Simulation summary

sodium magnesium aluminum chloride NaMgAlCl$_6$ (#163) | r²SCAN + SOC | VB spin splitting: 0.00 meV | k-linear spin-splitting coefficient of the valence band: 0.00 eV Å | conduction-band spin splitting Δ$_c$: 0.00 meV | conduction-band spin-splitting coefficient α: 0.00 eV Å
potassium platinum silver hydride KPtAgH$_6$ (#149) | r²SCAN + SOC | VB spin splitting: 52 meV | k-linear spin-splitting coefficient of the valence band: 0.28 eV Å | conduction-band spin splitting Δ$_c$: 57 meV
lithium barium cerium oxide Li$_2$Ba$_2$CeO$_5$ (#12) | r²SCAN + SOC | VB spin splitting: 0.00 meV | k-linear spin-splitting coefficient of the valence band: 0.00 eV Å | conduction-band spin splitting Δ$_c$: 0.00 meV | conduction-band spin-splitting coefficient α: 0.00 eV Å
sodium cadmium phosphide NaCd$_4$P$_3$ (#166) | r²SCAN + SOC | VB spin splitting: 0.00 meV | k-linear spin-splitting coefficient of the valence band: 0.00 eV Å | conduction-band spin splitting Δ$_c$: 0.00 meV | conduction-band spin-splitting coefficient α: 0.00 eV Å
RbGeNbS5 (P-1) | r²SCAN + SOC | VB spin splitting: 0.00 meV | k-linear spin-splitting coefficient of the valence band: 0.00 eV Å | conduction-band spin splitting Δ$_c$: 0.00 meV | conduction-band spin-splitting coefficient α: 0.00 eV Å
Cu$_2$ZnSnSeS$_3$ (#1) | r²SCAN + SOC | VB spin splitting: 0.00 meV | k-linear spin-splitting coefficient of the valence band: 0.16 eV Å | conduction-band spin splitting Δ$_c$: 0.00 meV | conduction-band spin-splitting coefficient α: 0.32 eV Å
K$_2$TlAsCl$_6$ (#146) | r²SCAN + SOC | VB spin splitting: 0.00 meV | k-linear spin-splitting coefficient of the valence band: 0.08 eV Å | conduction-band spin-orbit splitting Δ$_{SO}$: 0.53 eV | conduction-band spin splitting Δ$_c$: 40 meV | conduction-band spin-splitting coefficient α: 0.59 eV Å
lithium uranate (Li$_2$UO$_4$) (#62) | r²SCAN + SOC | VB spin splitting: 0.00 meV | k-linear spin-splitting coefficient of the valence band: 0.00 eV Å | conduction-band spin splitting Δ$_c$: 0.00 meV | conduction-band spin-splitting coefficient α: 0.00 eV Å